According to PET-OMat-S (machine-learned potential), Ti₄IrPd [P4/mmm, no. 123] has a unit cell volume of 94.85 Å³ and a number of atoms in the cell of 6.
According to GGA-PBEsol, Mo₃Rh [Pm-3n, no. 223] has a unit-cell volume of 119.5 Å³, a number of formula units Z of 2 and a volume per atom of 14.94 Å³.
At the GGA-PBE level, Zn₂HfPbO₆ [R3, no. 146] shows a unit cell volume (hexagonal axes, Z = 3) of 369.7 Å³.
According to r²SCAN+rVV10, LaYS₃ [Pnma, no. 62] has a volume of the unit cell (Z = 4) of 501.0 Å³.
At the r²SCAN level, MgP2O6 [P43212] shows a conventional cell volume (36 atoms) of 496.1 Å³.
At the r²SCAN+D3(BJ) level, HfZrPt₂S₈ [P2/m, no. 10] shows a conventional cell volume of 246.3 Å³ and a number of formula units Z of 1.
According to SevenNet-l3i5 (machine-learned potential), PtAl₄ [R-3m, no. 166] has a conventional cell volume (hexagonal axes, Z = 3) of 236.3 Å³.
According to r²SCAN, ordered Hg₀.₅Zn₀.₅SiAs₂ [I-4, no. 82] has a unit cell volume of 363.2 Å³, a number of atoms in the cell of 16 and a volume per atom of 22.70 Å³.
According to GGA-PBE, body-centered tetragonal ZnO has a unit cell volume (8 atoms) of 103.9 Å³.
At the r²SCAN level, ScHf₂TiFe₄Sn₄ [Pm, no. 6] shows a unit cell volume (Z = 1) of 218.0 Å³ and a volume per atom of 18.17 Å³.
At the r²SCAN level, Gd2Bi4O9 [P42/mcm] shows a cell volume (Z = 2) of 507.0 Å³.
According to GGA-PBEsol, CaNb2Ir2 [I4/mmm] has a unit cell volume of 202.1 Å³ and a number of formula units Z of 2.
According to r²SCAN, Rb₂LiSb [F-43m, no. 216] has a volume of the unit cell of 548.4 Å³, a number of formula units Z of 4 and a volume per atom of 34.28 Å³.
At the r²SCAN+rVV10 level, CsLiSrCl4 [P21/m] shows a conventional cell volume of 399.1 Å³ and a number of atoms in the cell of 14.
At the r²SCAN level, Y₈In₃GaO₂ [Pm, no. 6] shows a cell volume V of 362.6 Å³ and a number of formula units Z of 1.
At the GGA-PBEsol level, anti-Ruddlesden-Popper Ca₄Sb₂O [I4/mmm, no. 139] shows a unit cell volume of 349.0 Å³, a number of formula units Z of 2 and a volume per atom of 24.93 Å³.
According to HSE, Mo₂P₃ [C2/m, no. 12] has a volume of the unit cell (Z = 4) of 303.2 Å³.
At the r²SCAN level, Hf₂Mn₄CuGa₂C₃ [Cmcm, no. 63] shows a unit cell volume of 587.0 Å³, a number of atoms in the cell of 48 and a volume per atom of 12.23 Å³.
According to RPBE, filled skutterudite PrRu₄P₁₂ has a volume of the unit cell (34 atoms) of 540.3 Å³.
According to HSE, CsScS₂ [P6₃/mmc, no. 194] has a cell volume V (8 atoms) of 206.3 Å³.
According to HSE, Tl₃PO₄ [P6₃, no. 173] has a unit cell volume (Z = 2) of 347.8 Å³.
At the HSE level, Cs₂K₂OAt₂ [I4/mmm, no. 139] shows a cell volume V (14 atoms) of 602.8 Å³ and a volume per atom of 43.06 Å³.
At the PET-OMat-S+D3(BJ) (machine-learned potential) level, TaVO₅ [I4mm, no. 107] shows a cell volume V (Z = 2) of 243.8 Å³.
At the r²SCAN level, SnF3 [C2/c] shows a volume of the conventional unit cell of 503.0 Å³, a number of formula units Z of 8 and a volume per atom of 15.72 Å³.